Q: What does r2SCAN+rVV10 give for C6H7ClN2O3 in P21/c, #14?
A: The energy above hull is 419 meV/atom, the cohesive energy is 4.56 eV/atom and the density is 1.69 g/cm³.